Calculated properties

Ca2CuRh4Sb3 (space group P-4m2); DFT-r2SCAN; mean atomic volume: 20.0 Å³ per atom
Fe2Rh2Pt5 (space group Fmmm); DFT-r2SCAN; formation energy per atom: -0.23 eV atom⁻¹
Bi2Te3 (space group P-3m1), free holes; HSE06 + spin-orbit coupling; highest power factor normalised by the relaxation time at room temperature: 11 ×10¹⁰ W/(m K² s)
Au2SbY5 (space group I4/mcm); DFT-r2SCAN; formation energy per atom: -0.87 eV atom⁻¹
C14 Laves phase HoTc2; DFT-r2SCAN (remark: metallic, and in good metals electrons carry most of the heat); ratio of bulk modulus to shear modulus: 21.3; longitudinal wave speed cL: 4.16 km/s; transverse sound velocity: 0.87 km/s; vm: 1.00 km/s; Debye temp.: 113 K; minimal lattice thermal conductivity (k_min): 0.48 W/(m·K)
Ba2GaTe5Y (space group Cmc2_1), Ba monovacancy (VBa), 4a site at (0, 0.13, 0.36); r2SCAN+rVV10 with HSE06 band edges (remark: further charges may be stable); charge-state transition level (2+/0) referenced to the VBM: 0.28 eV; charge-state transition level (2+/0) under the CBM: 0.80 eV; charge-state transition level (-/2-) referenced to the VBM: 0.60 eV; charge-state transition level (-/2-) under the CBM: 0.48 eV
BaMo6Te8 (space group R-3); r2SCAN+rVV10; Re εr at 633 nm wavelength: 17; imaginary part of the dielectric function at 633 nm: 7.4
CaN6Sc2Zr3 (space group C2/m); DFT-r2SCAN; mean atoms-in-molecules (AIM) charge on Ca: 1.37 e; mean atoms-in-molecules (AIM) charge on Sc: 1.81 e; mean atoms-in-molecules (AIM) charge on Zr: 2.16 e; mean atoms-in-molecules (AIM) charge on N: -1.91 e